{"formula": "C12H20MnN6O8S2", "sg": "C2/m", "xc": "r²SCAN+rVV10", "paramagnetic Curie temperature θp [K]": -1.5}
{"formula": "Fr2NaCrH6", "sg": "P-3m1", "xc": "r²SCAN", "paramagnetic Curie temperature θp [K]": -3.3}
{"formula": "GdPS", "sg": "Pnma", "xc": "r²SCAN", "paramagnetic Curie temperature θp [K]": -21}
{"formula": "CoPbKCl5", "sg": "C2/c", "xc": "r²SCAN+U+rVV10", "paramagnetic Curie temperature θp [K]": -2.7}